Crystal & Space group & Method & Main component Vzz of the EFG tensor at Cs [×10²¹ V/m²] & Cs quadrupolar asymmetry parameter ηQ & Cs quadrupolar coupling magnitude [MHz] & Highest-frequency Cs NQR line [MHz] & Main component Vzz of the EFG tensor at Te [×10²¹ V/m²] & Te quadrupolar asymmetry parameter ηQ \\
\hline
Cs4Au2Te & I-42d & r²SCAN & -6.65 & 0.63 & 0.552 & 0.113 & 0.45 & 0.00 \\